Q: What does r²SCAN give for Ca2 Mn2 O2 S1 Se1 (Cm)?
A: The vibrational Helmholtz free energy at 50 K is 43 meV per atom, the vibrational Helmholtz free energy at 100 K is 41 meV per atom, the vibrational Helmholtz free energy at 200 K is 26 meV per atom, the vibrational Helmholtz free energy at 298 K is 2 meV per atom, the vibrational Helmholtz free energy at 600 K is -113 meV per atom and the vibrational Helmholtz free energy at 1000 K is -323 meV per atom.

Task: estimate the r²SCAN result for normal spinel Mg2TiO4 (Fd-3m).
Answer: vibrational Helmholtz free energy at 50 K 76 meV per atom, vibrational Helmholtz free energy at 100 K 76 meV per atom, vibrational Helmholtz free energy at 200 K 71 meV per atom, vibrational Helmholtz free energy at 298 K 59 meV per atom, vibrational Helmholtz free energy at 600 K -10 meV per atom and vibrational Helmholtz free energy at 1000 K -157 meV per atom

Task: estimate the r²SCAN result for Tb2CuGe4O12 (P-1).
Answer: vibrational Helmholtz free energy at 50 K 71 meV per atom, vibrational Helmholtz free energy at 100 K 69 meV per atom, vibrational Helmholtz free energy at 200 K 59 meV per atom, vibrational Helmholtz free energy at 298 K 42 meV per atom, vibrational Helmholtz free energy at 600 K -45 meV per atom and vibrational Helmholtz free energy at 1000 K -216 meV per atom

Q: What does r²SCAN give for MgCrN2 (P63/mmc)?
A: The vibrational Helmholtz free energy at 50 K is 88 meV per atom, the vibrational Helmholtz free energy at 100 K is 88 meV per atom, the vibrational Helmholtz free energy at 200 K is 84 meV per atom, the vibrational Helmholtz free energy at 298 K is 76 meV per atom, the vibrational Helmholtz free energy at 600 K is 18 meV per atom and the vibrational Helmholtz free energy at 1000 K is -112 meV per atom.

Task: estimate the r²SCAN result for Cu1 O24 P6 Sb3 (R3).
Answer: vibrational Helmholtz free energy at 50 K 95 meV per atom, vibrational Helmholtz free energy at 100 K 94 meV per atom, vibrational Helmholtz free energy at 200 K 87 meV per atom, vibrational Helmholtz free energy at 298 K 74 meV per atom, vibrational Helmholtz free energy at 600 K 4 meV per atom and vibrational Helmholtz free energy at 1000 K -140 meV per atom

Q: What does r²SCAN give for Cu6 Mg1 O8 (Fm-3m)?
A: The vibrational Helmholtz free energy at 50 K is 66 meV per atom, the vibrational Helmholtz free energy at 100 K is 65 meV per atom, the vibrational Helmholtz free energy at 200 K is 57 meV per atom, the vibrational Helmholtz free energy at 298 K is 42 meV per atom, the vibrational Helmholtz free energy at 600 K is -41 meV per atom and the vibrational Helmholtz free energy at 1000 K is -206 meV per atom.

Q: What does r²SCAN give for α-Li3AlH6?
A: The vibrational Helmholtz free energy at 50 K is 138 meV per atom, the vibrational Helmholtz free energy at 100 K is 138 meV per atom, the vibrational Helmholtz free energy at 200 K is 135 meV per atom, the vibrational Helmholtz free energy at 298 K is 127 meV per atom, the vibrational Helmholtz free energy at 600 K is 79 meV per atom and the vibrational Helmholtz free energy at 1000 K is -27 meV per atom.

Q: What does r²SCAN give for Al2 Ba1 O4 (Ama2)?
A: The vibrational Helmholtz free energy at 50 K is 77 meV per atom, the vibrational Helmholtz free energy at 100 K is 75 meV per atom, the vibrational Helmholtz free energy at 200 K is 64 meV per atom, the vibrational Helmholtz free energy at 298 K is 47 meV per atom, the vibrational Helmholtz free energy at 600 K is -39 meV per atom and the vibrational Helmholtz free energy at 1000 K is -207 meV per atom.

Task: estimate the r²SCAN result for kesterite Cu2BeSnSe4.
Answer: vibrational Helmholtz free energy at 50 K 33 meV per atom, vibrational Helmholtz free energy at 100 K 28 meV per atom, vibrational Helmholtz free energy at 200 K 8 meV per atom, vibrational Helmholtz free energy at 298 K -23 meV per atom, vibrational Helmholtz free energy at 600 K -160 meV per atom and vibrational Helmholtz free energy at 1000 K -401 meV per atom

Task: estimate the r²SCAN+rVV10 result for ordered CdTe0.25Se0.25S0.5 (I-42m).
Answer: vibrational Helmholtz free energy at 50 K 25 meV per atom, vibrational Helmholtz free energy at 100 K 18 meV per atom, vibrational Helmholtz free energy at 200 K -8 meV per atom, vibrational Helmholtz free energy at 298 K -46 meV per atom, vibrational Helmholtz free energy at 600 K -203 meV per atom and vibrational Helmholtz free energy at 1000 K -472 meV per atom

Task: estimate the r²SCAN+rVV10 result for Al2 S2 Se1 (I4_1md).
Answer: vibrational Helmholtz free energy at 50 K 49 meV per atom, vibrational Helmholtz free energy at 100 K 46 meV per atom, vibrational Helmholtz free energy at 200 K 31 meV per atom, vibrational Helmholtz free energy at 298 K 8 meV per atom, vibrational Helmholtz free energy at 600 K -102 meV per atom and vibrational Helmholtz free energy at 1000 K -305 meV per atom

Task: estimate the r²SCAN result for Ga2 O5 Zn2 (R3m).
Answer: vibrational Helmholtz free energy at 50 K 65 meV per atom, vibrational Helmholtz free energy at 100 K 64 meV per atom, vibrational Helmholtz free energy at 200 K 55 meV per atom, vibrational Helmholtz free energy at 298 K 38 meV per atom, vibrational Helmholtz free energy at 600 K -48 meV per atom and vibrational Helmholtz free energy at 1000 K -219 meV per atom